Calculated properties

compound; symmetry; theory; remark; result
Rh3 Sn1; P6_3/mmc; r2SCAN+rVV10; -; cell volume V (8 atoms) 119.6 Å³
As4 Ba1 Mg4 Sr1; C2/m; PET-OMAD-S (machine-learned potential); -; "cell volume V 511.5 Å³; number of formula units Z 2"
Mo2 N3 V1; P-6m2; PET-OMat-S (machine-learned potential); -; "cell volume V 115.4 Å³; number of formula units Z 2; volume per atom 9.617 Å³"
Ag1 Cu1 Ga4 V1 Zr1; Pmm2; r2SCAN; doubtful: the cells may be in different spin or electronic states, so their differences needn't come from the stated change; cell volume V (8 atoms) 127.1 Å³
Ca2 Fe1 O6 Ta1; R3; r2SCAN+U+rVV10; -; cell volume V (hexagonal axes, Z = 3) 353.1 Å³
Ag1 Au1 Sb2 Sn2; Pca2_1; PBEsol; -; "cell volume V 596.8 Å³; number of atoms in the cell 24"
Ga3Al2N4P; R3m; r2SCAN; -; cell volume V (hexagonal axes, 30 atoms) 374.8 Å³
Br3 Cl1 Cs2 Mg1; Immm; PBEsol; -; "cell volume V 477.4 Å³; number of formula units Z 2"
Mo3 S8 Sn1; Pmm2; PBE+D3(BJ); -; "cell volume V 222.4 Å³; number of atoms in the cell 12"
Ba2 Pt1; R-3m; r2SCAN; -; cell volume V (hexagonal axes, 9 atoms) 412.2 Å³
MnFe2O4; Fd-3m; PBEsol; -; "cell volume V 538.2 Å³; number of atoms in the cell 56"
In1 La1 Sr2 Te4; P2/m; PBEsol; -; "cell volume V (Z = 1) 283.5 Å³; volume per atom 35.44 Å³"
Mg2Al2Se3Te2; P-3m1; MACE-MPA-0+D3(BJ) (machine-learned potential); -; "cell volume V 232.6 Å³; number of atoms in the cell 9"
Bi1 Tl1; Pmma; r2SCAN+rVV10; -; "cell volume V 126.5 Å³; number of formula units Z 2; volume per atom 31.62 Å³"
3R-niobium disulfide; -; rVV10; -; cell volume V (hexagonal axes, Z = 3) 180.2 Å³
Cd2 Se3 Te1 Zn2; P3m1; BEEF-vdW; -; "cell volume V 230.7 Å³; number of formula units Z 1; volume per atom 28.84 Å³"